Compound  Case  Functional  Remark  Donor level (+/0) above Ev [eV]  Acceptor level (0/-) above Ev [eV]  Transition level (+/-) above Ev [eV]
glassy Te–O (33.3 at.% Te and 66.7 at.% O)  Cl at the O position (Cl_O), site average  r2SCAN  the same calculation in HSE06 failed its lab check; a learned potential made the glass  2.21  1.63  1.92